DFT results

- Ti$_{6}$Nb$_{2}$N (P$\bar{3}$m1): DFT (r2SCAN) volumetric mass density 5.59 g/cm³, E$_{hull}$ (compound itself excluded from the hull) 72 meV/atom, cohesive energy 5.50 eV per atom, total DOS at the Fermi energy 1.10 per eV per atom
- ScHf$_{2}$Sb (I$\bar{4}$): DFT (r2SCAN) volumetric mass density 9.59 g/cm³, cohesive energy 5.35 eV per atom, total DOS at the Fermi energy 0.79 per eV per atom
- TaIrBe (Pnma): DFT-PBE volumetric mass density 15.66 g/cm³, cohesive energy 6.97 eV per atom, total DOS at the Fermi energy 0.53 per eV per atom
- K$_{2}$GdF$_{5}$ (Cmcm): r2SCAN+rVV10 volumetric mass density 4.02 g/cm³, E$_{hull}$ (compound itself excluded from the hull) 76 meV/atom, cohesive energy 5.01 eV per atom
- KNa(IO3)2 (P21/c): DFT (r2SCAN) volumetric mass density 4.03 g/cm³, cohesive energy 3.10 eV per atom
- SrRhSn$_{2}$ (Cmcm): DFT (r2SCAN) volumetric mass density 7.26 g/cm³, cohesive energy 4.12 eV per atom, total DOS at the Fermi energy 0.43 per eV per atom
- Mn$_{2}$Fe$_{3}$B$_{4}$ (Immm): DFT (r2SCAN) volumetric mass density 6.60 g/cm³, E$_{hull}$ (compound itself excluded from the hull) 45 meV/atom, cohesive energy 5.34 eV per atom, total DOS at the Fermi energy 0.33 per eV per atom
- KPbAs (P63/mmc): DFT (r2SCAN) volumetric mass density 6.23 g/cm³, E$_{hull}$ (compound itself excluded from the hull) 171 meV/atom, cohesive energy 2.48 eV per atom
- MgGe(BO3)2 (P312): DFT (r2SCAN) volumetric mass density 4.04 g/cm³, cohesive energy 5.88 eV per atom
- BaMg$_{2}$Bi$_{2}$ (P$\bar{3}$m1): DFT (r2SCAN) volumetric mass density 5.84 g/cm³, E$_{hull}$ (compound itself excluded from the hull) -101 meV/atom, cohesive energy 2.80 eV per atom [expt.: density 5.95 g/cm³ (Al2CaSi2 type, X-ray density)]
- Li$_{2}$CuAgF$_{4}$ (P$\bar{3}$m1), superlattice, 2/2 stacking: DFT-PBEsol volumetric mass density 5.412 g/cm³, nearest-neighbor distance averaged over all atoms 2.083 Å, lattice parameter a 2.883 Å, unit-cell edge length c 22.27 Å, average distance between Ag and its 6 nearest neighbours 2.471 Å, average distance between Cu and its 6 nearest neighbours 2.253 Å
- YCrO4 (I41/amd): r2SCAN+U volumetric mass density 4.31 g/cm³, E$_{hull}$ (compound itself excluded from the hull) -14 meV/atom
- MoNiP (P-62m): DFT (r2SCAN) volumetric mass density 8.47 g/cm³, E$_{hull}$ (compound itself excluded from the hull) -43 meV/atom, cohesive energy 5.14 eV per atom, total DOS at the Fermi energy 0.79 per eV per atom [expt.: density 8.26 g/cm³ (ordered Fe2P (C22) type, measured density)]
- AgAsTeO$_{6}$ (P312): DFT (r2SCAN) volumetric mass density 5.82 g/cm³, cohesive energy 3.77 eV per atom
- CaBe2Cl6 (Cm): r2SCAN+rVV10 volumetric mass density 1.86 g/cm³, E$_{hull}$ (compound itself excluded from the hull) 134 meV/atom, cohesive energy 3.93 eV per atom
- BaFeF5 (P21): DFT (r2SCAN) volumetric mass density 4.85 g/cm³, E$_{hull}$ (compound itself excluded from the hull) -14 meV/atom, cohesive energy 4.93 eV per atom [expt.: BaFeF5 (phase not stated): density 4.49 g/cm³ (tetragonal, directly measured density)]
- YBiO2Cl2 (P21/m): r2SCAN+D4 volumetric mass density 6.04 g/cm³, E$_{hull}$ (compound itself excluded from the hull) -6 meV/atom
- KNbO$_{3}$ (R$\bar{3}$): DFT (r2SCAN) volumetric mass density 3.93 g/cm³, E$_{hull}$ (compound itself excluded from the hull) 31 meV/atom, cohesive energy 5.91 eV per atom [expt.: KNbO3 (perovskite type): density 4.62 g/cm³ (X-ray cell volume)]
- cubic BaZrO$_{3}$: DFT-PBE volumetric mass density 6.08 g/cm³, E$_{hull}$ (compound itself excluded from the hull) -61 meV/atom, cohesive energy 6.77 eV per atom [expt.: density 6.232 g/cm³ (perovskite type, X-ray cell volume)]
- CsRb$_{5}$O$_{3}$ (Amm2): DFT (r2SCAN) volumetric mass density 4.54 g/cm³, E$_{hull}$ (compound itself excluded from the hull) 46 meV/atom, cohesive energy 2.46 eV per atom
- Pb$_{2}$AcF$_{7}$ (I4/mmm): r2SCAN+rVV10 volumetric mass density 8.32 g/cm³, E$_{hull}$ (compound itself excluded from the hull) 56 meV/atom, cohesive energy 4.97 eV per atom
- ScIrSb (Pnma): DFT (r2SCAN) volumetric mass density 10.25 g/cm³, cohesive energy 5.45 eV per atom, total DOS at the Fermi energy 0.42 per eV per atom
- LiCu$_{2}$Sn (P6$_{3}$/mmc): DFT (r2SCAN) volumetric mass density 7.00 g/cm³, E$_{hull}$ (compound itself excluded from the hull) 15 meV/atom, cohesive energy 3.34 eV per atom, total DOS at the Fermi energy 0.21 per eV per atom
- Li$_{3}$MgAu$_{2}$In$_{2}$ (P$\bar{4}$m2): DFT (r2SCAN) volumetric mass density 7.96 g/cm³, E$_{hull}$ (compound itself excluded from the hull) -7 meV/atom, cohesive energy 2.78 eV per atom, total DOS at the Fermi energy 0.26 per eV per atom